DFT results

According to r2SCAN, intermetallic Th$_{3}$ScPb$_{3}$Bi (#156) has a unit cell volume (8 atoms) of 264.8 Å³.
According to PET-MAD-S 1.6 (machine-learned potential), chalcopyrite copper thiogallate has a unit cell volume (Z = 4) of 298.3 Å³ and a volume per atom of 18.64 Å³.
According to r²SCAN+U, CuNi2O3 (C2/c) has a unit cell volume (24 atoms) of 224.2 Å³.
According to PET-MAD-S 1.6 (machine-learned potential), BiCdO$_{2}$Cl (#63) has a unit cell volume (20 atoms) of 365.1 Å³.